According to r2SCAN+rVV10, monoclinic Sr5Ca2Bi5 (space group No. 12) has an E_form of -1.02 eV atom⁻¹.

According to r2SCAN+U+rVV10, trigonal CsW3Cl9 (space group No. 147) has an E_form of -1.14 eV atom⁻¹.

According to WC, CaWS4 (space group P2/c) (remark: doubtful: it includes the strain energy of another functional's geometry) has an E_form of -1.03 eV atom⁻¹.

At the r2SCAN meta-GGA level, tetragonal SrVCoAs2 (space group No. 119) shows an E_form of -0.75 eV atom⁻¹.

At the r2SCAN+rVV10 level, Cu2MgSiS4 (space group Pmn21) shows an E_form of -0.85 eV atom⁻¹.

At the r2SCAN meta-GGA level, rhombohedral Mg6BeSe3Te4 (space group No. 160) shows an E_form of -1.11 eV atom⁻¹.

According to DFT (PBEsol), ZnTi2O4 (space group Cmcm) has an E_form of -2.53 eV atom⁻¹.

According to SevenNet-l3i5 (machine-learned potential), orthorhombic Ga4NP2As (space group No. 25) has an E_form of -0.24 eV atom⁻¹.

According to r2SCAN meta-GGA, orthorhombic Sr2Pd3 (space group No. 71) has an E_form of -0.62 eV atom⁻¹.

At the r2SCAN+SOC level, monoclinic Cu3Ag3Sn2Bi2 (space group No. 6) shows an E_form of 0.17 eV atom⁻¹.

According to r2SCAN meta-GGA, rhombohedral Ca2AgPt3 (space group No. 166) has an E_form of -0.83 eV atom⁻¹.

At the HSE06 hybrid DFT level, hexagonal aluminum monotelluride (space group No. 194) shows an E_form of -0.51 eV atom⁻¹.